Mg3CdSn2O6 (P4mm, No. 99)
functional: rev-vdW-DF2
unit cell volume: 197.0 Å³
number of formula units Z: 1
volume per atom: 16.41 Å³

MgBr2 (P42/mnm)
functional: DFT-PBEsol
unit cell volume: 157.6 Å³
number of atoms in the cell: 6

Sc2CuGa3 (P3m1, No. 156)
functional: DFT-r2SCAN
unit cell volume: 103.3 Å³
number of atoms in the cell: 6

Pb3Ti7O20 (Cmmm, No. 65)
functional: r2SCAN+rVV10
unit cell volume: 680.4 Å³
number of formula units Z: 2

ZnInGe (P4/nmm, No. 129)
functional: DFT-PBEsol
unit cell volume (Z = 2): 119.4 Å³

Mg3ScGaO6 (R3m)
functional: DFT-PBEsol
unit cell volume (hexagonal axes, Z = 3): 379.6 Å³
volume per atom: 11.50 Å³

ZnSiN2 (R3m)
functional: DFT-PBEsol
unit cell volume (hexagonal axes): 125.1 Å³
number of formula units Z: 3

CdHg2Zn2S5 (R3m, No. 160)
functional: DFT-PBEsol
unit cell volume (hexagonal axes, 30 atoms): 679.7 Å³

Pb2TiTaO6 (P4/mmm, No. 123)
functional: DFT-PBEsol
unit cell volume (Z = 1): 127.1 Å³
volume per atom: 12.71 Å³

C2ClNO (P-1)
functional: PBEsol+D3(BJ)
unit cell volume: 151.5 Å³
number of formula units Z: 2
volume per atom: 15.15 Å³

AgS (Cmce, No. 64)
functional: r2SCAN+rVV10
unit cell volume: 330.4 Å³
number of atoms in the cell: 16

Mg2Mn3O8 (R-3m, No. 166)
functional: r2SCAN+U
unit cell volume (hexagonal axes): 395.9 Å³
number of atoms in the cell: 39
volume per atom: 10.15 Å³

Mg2Pt5B (I4mm, No. 107)
functional: DFT-r2SCAN
unit cell volume: 252.5 Å³
number of atoms in the cell: 16

La2Ni3Ga4Al (P-4m2, No. 115)
functional: DFT-r2SCAN
unit cell volume: 180.3 Å³
number of atoms in the cell: 10

WNi3MgZn (I4/mmm, No. 139)
functional: r2SCAN+rVV10
unit cell volume: 300.3 Å³
number of atoms in the cell: 24

MnCo2Bi (Immm, No. 71)
functional: DFT-PBEsol
unit cell volume (8 atoms): 112.3 Å³